r²SCAN+U+rVV10 gives triclinic indium tin vanadium fluoride (InSnVF6) (P1) a single-crystal elastic constant C11 of 25.5 GPa, a single-crystal elastic constant C12 of 11.3 GPa, a single-crystal elastic constant C13 of 15.1 GPa, a single-crystal elastic constant C22 of 74.3 GPa, a single-crystal elastic constant C23 of 27.2 GPa and a single-crystal elastic constant C33 of 58.3 GPa.